[r2SCAN+rVV10] CsCdGaBr4 (P21/m): electron DOS effective mass = 1.9 mₑ, effective density of states for electrons at room temperature = 6.5e+19 per cm³, CB1–CB2 separation = 0.04 eV, hole effective mass m_p* = 1.4 mₑ, valence band DOS mass = 3.1 mₑ, N_v at room temperature = 1.4e+20 per cm³
[r²SCAN] Si(100)/TiH2 interface: interface energy per unit area = 1.23 J/m2
[r2SCAN+U and HSE06] Sr4LaMn5O13 (Pm): k²_max (thickness-shear mode) = 0.1 %, thin-film piezo coefficient e31f (max.) = 0.14 C m⁻², energy harvesting figure of merit in the optimum orientation = 0.11 GPa
[HSE] AgCoP (F-43m), keeping the RhCoP lattice: total magnetic moment per atom = 0.51 μ_B/atom
[r2SCAN+rVV10] GaSiTe (R-3m), T/K = 600: grain-interior phonon thermal conductivity parallel to a at 100 nm grain size = 8.9 W/m-K, single-grain lattice thermal conductivity κ_l (b axis, 100 nm grain) = 8.9 W/m-K, lattice thermal conductivity along the c axis within a single 100 nm grain = 0.60 W/m-K
[r2SCAN+rVV10] CsTa2S4 (Pnnm): fraction of daylight transmitted by a 10-nm-thick film = 70 %, hyperbolic bandwidth = 0.65 eV, average interband ε₂ between 800 and 2500 nm = 0.05
[r2SCAN+rVV10] C18H10F8N2O2 (C2/c): per-atom electron population of the occupied N(2p) states = 3.5, occupied N 2p band centre relative to the VBM = -5.09 eV, per-atom electron population of the occupied F(2p) states = 5.3, occupied F 2p band centre relative to the VBM = -6.08 eV
[r2SCAN+rVV10] ordered Bi2Se1.5S1.5 (Pmc21): crystal density = 7.30 g/cm3, decomposition energy (negative if stable) = 11 meV atom⁻¹, E_coh = 3.19 eV/atom
[HSE] ordered Sn0.5Ge0.5Te (Cm): computed E_g = 0.70 eV
[r²SCAN] LaPdAgGe2 (I-4m2): mean Bader effective charge Q_B of La = 1.59 e, mean Bader effective charge Q_B of Pd = -0.59 e, mean Bader effective charge Q_B of Ag = -0.26 e, mean Bader effective charge Q_B of Ge = -0.36 e
[GGA-PBEsol] CrB-type yttrium monosilicide (Cmcm), uniaxial [010] strain of -1.5%: lowest Γ-point phonon frequency excluding acoustic modes (imaginary reported as negative) = 153.9 cm-1
[r2SCAN+rVV10 with HSE06 band edges] BiSiTe3 (P-31m), substitutional I on the Te site (I_Te), in the growth regime where the defect forms most readily: energy of formation for net charge +1 with the electron chemical potential at the VBM = 0.56 eV, energy of formation for net charge -1 with the electron chemical potential at the VBM = 2.49 eV
[r²SCAN] CrFe2Rh2 (C2/c): orbital-resolved DOS at E_F for Cr 3d (eV⁻¹ per Cr atom) = 0.52, orbital-resolved DOS at E_F for Fe 3d (eV⁻¹ per Fe atom) = 0.67, orbital-resolved DOS at E_F for Rh 4d (eV⁻¹ per Rh atom) = 0.39
[r²SCAN] LaNiB (P63/mmc): total magnetic moment per atom = 0.00 μ_B/atom
[r2SCAN+rVV10 with HSE06 band edges] BaPdS2(010) with a WSe2(0001) overlayer: valence band offset (WSe2 relative to BaPdS2) = -0.387 eV, conduction band offset (WSe2 relative to BaPdS2) = -0.173 eV
[r²SCAN] bixbyite indium sesquioxide (Ia-3), pair made of substitutional C on the O site and substitutional Hf on the In site (C_O–Hf_In) (remark: the host may rearrange around C_O–Hf_In(+5); C_O–Hf_In(+5) may not be converged; the host may rearrange around C_O(+4)): binding energy (energy released on pairing) for (C_O–Hf_In)[5+] formed from C_O[4+] + Hf_In[+] = -1.65 eV
[r²SCAN] ZrGeSb (P4/nmm), (100) surface, ending in half a plane of ZrGeSb over ZrGeSb: work function φ = 4.31 eV
[r²SCAN] ordered Na0.25Li0.75NO3 (R32): effective mass of electrons in the (001) plane = 2.8 mₑ, conduction-band effective mass along c = 8.3 mₑ
[r2SCAN+rVV10 and r2SCAN] SbS2 (C2/m): frequency of the most intense IR-active phonon = 24 cm-1, IR intensity of the most intense mode = 876 km/mol, IR intensity summed over all modes = 1762 km/mol, highest infrared-active longitudinal optical mode frequency = 344 cm-1
[HSE] Sc2TeS2 (Immm), missing Te atom (V_Te) (remark: further charges may be stable): (2+/+) thermodynamic transition level above the valence band edge = 1.43 eV, (2+/+) thermodynamic transition level below the conduction band edge = 0.10 eV, (+/0) thermodynamic transition level above the valence band edge = 1.50 eV, donor ionization energy (+/0) = 0.03 eV
[r²SCAN] Na5Sn2 (R-3m): orbital-resolved DOS at E_F for Sn 5s (eV⁻¹ per Sn atom) = 0.017, orbital-resolved DOS at E_F for Sn 5p (eV⁻¹ per Sn atom) = 0.75
[r²SCAN] Cd3O2S (Cc): effective mass m_n* for electrons 16° away from the c axis = 0.094 mₑ, conduction-band effective mass 16° off the bc-plane normal = 0.11 mₑ, electron effective mass along b = 0.11 mₑ
[GFN1-xTB (tight binding)] PbGe7 (Pmm2): lowest Γ-point phonon frequency excluding acoustic modes (imaginary reported as negative) = 31.66 cm-1
[r2SCAN+rVV10] Fr2CuMnS4 (Fddd): size of the S NMR quadrupolar coupling C_Q = 11.4 MHz, position of the highest-frequency peak in the sulfur NQR spectrum = 6.45 MHz
[r²SCAN] Sr4PdCu3 (Pmm2): heat of formation = -0.20 eV/atom
[r²SCAN] Sr2Cu6As3 (P-62m): electronic DOS at the Fermi energy = 0.24 per eV per atom
[LDA] Sc2Fe2CSn2 (C2/m), NM calculation: density of states within about 0.4 eV of the Fermi energy = 0.807 states/eV per atom
[r²SCAN] Ca5Mg4In (P4/mmm): average QTAIM atomic volume of Ca = 17.7 Å3, average QTAIM atomic volume of Mg = 42.7 Å3, average QTAIM atomic volume of In = 46.4 Å3
[r²SCAN] Zr2CuAl4 (Cmcm): electronic DOS at the Fermi energy = 0.46 per eV per atom
[r²SCAN] ScAg2Zn6 (Immm): EFG tensor eigenvalue V_zz for Sc = 1.42 ×10²¹ V/m², asymmetry parameter of the electric field gradient at Sc = 0.61, size of the Sc NMR quadrupolar coupling C_Q = 7.55 MHz, position of the highest-frequency peak in the scandium NQR spectrum = 1.55 MHz, EFG tensor eigenvalue V_zz for Ag = 0.81 ×10²¹ V/m², asymmetry parameter of the electric field gradient at Ag = 0.80
[r2SCAN+rVV10] Rb6MgCl8 (Fm-3m): EFG tensor eigenvalue V_zz for Rb = 4.40 ×10²¹ V/m², asymmetry parameter of the electric field gradient at Rb = 0.62, size of the Rb NMR quadrupolar coupling C_Q = 14.2 MHz, position of the highest-frequency peak in the rubidium NQR spectrum = 7.53 MHz, EFG tensor eigenvalue V_zz for Mg = 0.00 ×10²¹ V/m²
[r²SCAN] K2Si2O5 (Cc), self-trapped electron (remark: no self-trapped carrier was found): polaron stabilization energy = 0.00 eV